{"compound": "Bi2MgO4", "space_group": "C2/m", "method": "r²SCAN", "remark": "no self-trapped carrier was found", "electron self-trapping energy [eV]": 0.00}
{"compound": "WSTe", "space_group": "R3m", "method": "rev-vdW-DF2", "remark": "doubtful", "lattice thermal conductivity parallel to c (300 K) [W m⁻¹ K⁻¹]": 3.262}
{"compound": "HgCuBa₂O₄", "space_group": "P4/mmm", "method": "r²SCAN shifted to the HSE06 gap", "refractive index in the long-wavelength limit": 2.23, "ion-clamped dielectric constant": 4.97, "refractive index at a wavelength of 589 nm": 2.59, "double refraction at long wavelengths": 0.020, "optical anisotropy Δn (589 nm)": 0.383, "direct absorption onset at α = 1 μm⁻¹ [eV]": 2.51}
{"compound": "GaCo₂Y₂", "space_group": "Cmmm", "method": "r²SCAN", "ρλ figure of merit along the worst transport axis [×10⁻¹⁶ Ω m²]": 36.1}